Computed values

According to DFT-r2SCAN, Co2Ni6Pt (C2/m) has an energy above the hull (EAH) of 29 meV/atom, an atomization energy per atom of 4.81 eV per atom, a DOS at EF of 0.92 per eV per atom, a Sommerfeld constant without mass enhancement of 19.44 mJ/(mol K²), a theoretical density of 10.97 g cm⁻³ and an energy of formation including the spin-orbit interaction of -0.023 eV per atom. According to DFT-r2SCAN, AuPd₆Ge (P4/mmm) has an energy above the hull (EAH) of 60 meV/atom, an atomization energy per atom of 4.19 eV per atom, a DOS at EF of 0.69 per eV per atom, a Sommerfeld constant without mass enhancement of 13.12 mJ/(mol K²), a theoretical density of 12.44 g cm⁻³ and an energy of formation including the spin-orbit interaction of -0.202 eV per atom. At the DFT-r2SCAN level, α-elemental boron (B) shows a third-law entropy at 298.15 K of 5.187 J/(mol K). In the lab, B (phase not stated) shows a standard entropy of 5.9 J/(mol K) (298.15 K, crystalline). At the DFT-r2SCAN level, CuRhNiSb (F4̄3m) shows an energy above the hull (EAH) of 126 meV/atom, an atomization energy per atom of 4.27 eV per atom, a DOS at EF of 0.60 per eV per atom, a Sommerfeld constant without mass enhancement of 5.64 mJ/(mol K²), a theoretical density of 10.32 g cm⁻³ and an energy of formation including the spin-orbit interaction of -0.131 eV per atom. According to r2SCAN+rVV10, Ba₂GeTe₅ (Pnma) has an energy above the hull (EAH) of 0.0 meV/atom, an atomization energy per atom of 3.75 eV per atom, a DOS at EF of 0.13 per eV per atom, a Sommerfeld constant without mass enhancement of 2.48 mJ/(mol K²), a theoretical density of 5.77 g cm⁻³ and an energy of formation including the spin-orbit interaction of -1.119 eV per atom. In experiments on Ba2GeTe5 (orthorhombic), the density is 5.863 g/cm³ (single crystal, X-ray density). According to DFT-r2SCAN, Pd₈As₂Te (C2/m) has an energy above the hull (EAH) of 24 meV/atom, an atomization energy per atom of 4.05 eV per atom, a DOS at EF of 0.39 per eV per atom, a Sommerfeld constant without mass enhancement of 10.1 mJ/(mol K²), a theoretical density of 10.57 g cm⁻³ and an energy of formation including the spin-orbit interaction of -0.331 eV per atom. At the DFT-r2SCAN level, t-hafnium dioxide (HfO2) shows a CV,m at 50 K of 11.4 J/(mol K), a CV,m at 100 K of 25.5 J/(mol K), a CV,m at 200 K of 45.3 J/(mol K), a CV,m at 298 K of 56.7 J/(mol K), a CV,m at 600 K of 69.0 J/(mol K) and a CV,m at 1000 K of 72.6 J/(mol K). Experimentally, HfO2 (phase not stated) has a heat capacity of 60.25 J/(mol K) (298.15 K). According to PBEsol+DMFT, Ga₂PdPtV₂ (P6̄m2) (remark: not the ground state) has a Sommerfeld coefficient γ of 28.218 mJ/(mol K²). At the a learned potential, harmonic, on a structure that the potential relaxed and DFT didn't level, GaCdCuS₃ (C222₁) shows an upper-to-lower edge frequency ratio of the lowest phonon band gap (machine-learning potential, 1 if no gap) of 1.29, an EZP (ML potential) of 38.4 meV/atom and a S_vib (298 K, MLIP) of 189.0 J/(mol K). According to DFT-r2SCAN, GdLi₃P₂ (P3̄m1) has a phonon entropy Sph(50 K) of 9.0 J/(mol K), a phonon entropy Sph(100 K) of 35.4 J/(mol K), a phonon entropy Sph(200 K) of 94.2 J/(mol K), a phonon entropy Sph(298 K) of 141.6 J/(mol K), a phonon entropy Sph(600 K) of 237.6 J/(mol K) and a phonon entropy Sph(1000 K) of 312.0 J/(mol K). According to r2SCAN, harmonic, at constant volume, Ti₃GaN₂ (P6₃/mmc) has a constant-volume heat capacity at 298 K (r2SCAN, harmonic approximation) of 117.6 J/(mol K). At the a learned potential, harmonic, on a structure that the potential relaxed and DFT didn't level, Ca₂Ta₂O₇ (calcium pyrotantalate) (C2/m) shows an upper-to-lower edge frequency ratio of the lowest phonon band gap (machine-learning potential, 1 if no gap) of 1.28, an EZP (ML potential) of 67.2 meV/atom and a S_vib (298 K, MLIP) of 232 J/(mol K). At the DFT-r2SCAN level, In₃PdSr₃ (C2/m) shows an energy above the hull (EAH) of 29 meV/atom, an atomization energy per atom of 2.99 eV per atom, a DOS at EF of 0.55 per eV per atom, a Sommerfeld constant without mass enhancement of 9.10 mJ/(mol K²) and a theoretical density of 5.40 g cm⁻³. At the PBEsol+DMFT level, Ga₂IrVZr₄ (I4/mmm) shows a Sommerfeld coefficient γ of 21.328 mJ/(mol K²). At the PBEsol+DMFT level, the (001) surface of CoZrGe (Pnma) (10.7 Å thick) shows a Sommerfeld coefficient γ of 10.401 mJ/(mol K²). According to DFT-r2SCAN, Nb₅Ta₅Si₆ (Cm) has an energy above the hull (EAH) of 54 meV/atom, an atomization energy per atom of 6.90 eV per atom, a DOS at EF of 0.46 per eV per atom, a Sommerfeld constant without mass enhancement of 17.3 mJ/(mol K²), a theoretical density of 10.03 g cm⁻³ and an energy of formation including the spin-orbit interaction of -0.662 eV per atom. According to PBEsol+DMFT, CuO₂F (C222₁) (biaxially strained by -1% in the (001) plane) has a Sommerfeld coefficient γ of 2.320 mJ/(mol K²). At the DFT-r2SCAN level, Cu₇In₃ with bismuth occupying 2 out of 12 indium sites shows a relative volume of formation of -9.84 %, a formation energy relative to the pure elements of 0.00813 eV/atom and a ΔE vs. competing phases of 0.039 eV/atom. At the DFT-r2SCAN level, amorphous W64Ta36 (remark: a learned potential made the glass; some cells are partly ordered) shows an electronic density of states at the Fermi energy of 0.72 per eV per atom and an unrenormalized Sommerfeld coefficient γ of 2.0 ×10⁻⁴ k_B/K per atom. At the DFT-r2SCAN level, Ga2Al2GeO8 (C2/m) shows a phonon entropy Sph(50 K) of 5 J/(mol K), a phonon entropy Sph(100 K) of 31 J/(mol K), a phonon entropy Sph(200 K) of 109 J/(mol K), a phonon entropy Sph(298 K) of 186 J/(mol K), a phonon entropy Sph(600 K) of 368 J/(mol K) and a phonon entropy Sph(1000 K) of 523 J/(mol K). At the DFT-r2SCAN level, Sn₄In₂NiY₂ (Cmmm) shows an energy above the hull (EAH) of 18 meV/atom, an atomization energy per atom of 3.90 eV per atom, a DOS at EF of 0.42 per eV per atom, a Sommerfeld constant without mass enhancement of 8.91 mJ/(mol K²), a theoretical density of 7.20 g cm⁻³ and an energy of formation including the spin-orbit interaction of -0.483 eV per atom. At the PBEsol+DMFT level, Cu₂Ca₃O₅ (Immm) (biaxially strained by -1% in the (010) plane) (remark: doubtful: the run may have ended in a false, metastable or unconverged electronic or spin state) shows a Sommerfeld coefficient γ of 24.41 mJ/(mol K²). According to PBEsol+DMFT, HfTi2Te6 (P-31m) has a Sommerfeld coefficient γ of 10.188 mJ/(mol K²). According to DFT-r2SCAN, TiZrCN (R3m) has an energy above the hull (EAH) of 69 meV/atom, an atomization energy per atom of 7.15 eV per atom, a DOS at EF of 0.30 per eV per atom, a Sommerfeld constant without mass enhancement of 2.84 mJ/(mol K²) and a theoretical density of 6.11 g cm⁻³. According to DFT-r2SCAN, β-K2SO4-type Cs2SeO4 (Pnma) has a phonon entropy Sph(50 K) of 49.7 J/(mol K), a phonon entropy Sph(100 K) of 107.8 J/(mol K), a phonon entropy Sph(200 K) of 183.4 J/(mol K), a phonon entropy Sph(298 K) of 235.9 J/(mol K), a phonon entropy Sph(600 K) of 343.0 J/(mol K) and a phonon entropy Sph(1000 K) of 427.7 J/(mol K). In experiments on it, the standard entropy is 220.7 J/(mol K) (powder, 298.15 K, uncertainty 13.2 J/mol/K). At the DFT-r2SCAN level, Cu3Ag2Au4 (C2/m) shows an energy above the hull (EAH) of 49 meV/atom, an atomization energy per atom of 3.47 eV per atom, a DOS at EF of 0.27 per eV per atom, a Sommerfeld constant without mass enhancement of 5.67 mJ/(mol K²), a theoretical density of 14.17 g cm⁻³ and an energy of formation including the spin-orbit interaction of -0.022 eV per atom. At the r2SCAN+rVV10 level, Ge₁₄Sb₃₃Se₅₃ glass (remark: a learned potential made the glass) shows a S_vib(300 K) of 5.24 k_B per atom and a zero-point energy of 23.4 meV/atom. According to r2SCAN+rVV10, AuAgSb₄ (P2₁/c) has an energy above the hull (EAH) of 74 meV/atom, an atomization energy per atom of 2.98 eV per atom, a DOS at EF of 0.41 per eV per atom, a Sommerfeld constant without mass enhancement of 5.88 mJ/(mol K²), a theoretical density of 8.70 g cm⁻³ and an energy of formation including the spin-orbit interaction of 0.033 eV per atom. According to DFT-r2SCAN, TiAlCa₂O₆ (C2/m) has an energy above the hull (EAH) of 81 meV/atom, an atomization energy per atom of 6.09 eV per atom, a DOS at EF of 0.38 per eV per atom, a Sommerfeld constant without mass enhancement of 8.9 mJ/(mol K²) and a theoretical density of 3.87 g cm⁻³. According to r2SCAN+rVV10, SnIn₂CdAs₄ (I4̄2m) has a CV,m at 50 K of 76.0 J/(mol K), a CV,m at 100 K of 137.6 J/(mol K), a CV,m at 200 K of 179.2 J/(mol K), a CV,m at 298 K of 189.6 J/(mol K), a CV,m at 600 K of 196.8 J/(mol K) and a CV,m at 1000 K of 198.4 J/(mol K). According to PBEsol+DMFT, dhcp FeH (P63/mmc) has a Sommerfeld coefficient γ of 20.80 mJ/(mol K²). According to DFT-r2SCAN, Al3O4F (Cc) has a CV,m at 50 K of 4.0 J/(mol K), a CV,m at 100 K of 28.0 J/(mol K), a CV,m at 200 K of 89.6 J/(mol K), a CV,m at 298 K of 130.4 J/(mol K), a CV,m at 600 K of 176.8 J/(mol K) and a CV,m at 1000 K of 191.2 J/(mol K).